Simulation summary

formula & functional & remark & harmonic heat capacity at 500 K [J/(g K)] & harmonic heat capacity at 600 K [J/(g K)] \\
\hline
amorphous Sb32Ge7Se61 & r2SCAN+rVV10 & a learned potential made the glass & 0.267 & 0.268 \\